First-principles data

| formula | symmetry | method | remark | energy of mixing from WS3 and MoS3 in the P4/ncc structure [meV/atom] |
|---|---|---|---|---|
| tetragonal ordered Mo0.75W0.25S3 | P4, No. 75 | r2SCAN+rVV10 | doubtful: it includes the strain energy of another functional's geometry | -0.142 |